Simulation summary

Task: estimate the DFT-r2SCAN result for intermetallic TiNb2Zn (P42/mmc, No. 131).
Answer: unit-cell volume 133.8 Å³ and number of atoms in the cell 8

Q: What does SevenNet-l3i5 (machine-learned potential) give for NaBiTi2O6 (P4/mmm)?
A: The conventional cell volume is 118.6 Å³ and the number of formula units Z is 1.

Task: estimate the DFT-HSE06 result for BaAlSi5O2N7 (P1, No. 1).
Answer: volume of the unit cell 195.5 Å³ and number of atoms in the cell 16

Task: estimate the r2SCAN+U+rVV10 result for MgTiF6 (R-3).
Answer: unit cell volume (hexagonal axes, 24 atoms) 296.2 Å³ and volume per atom 12.34 Å³